DFT results

Calculations on YHgPb (No. 139) with r2SCAN yield a unit cell volume of 320.2 Å³ and a number of atoms in the cell of 12.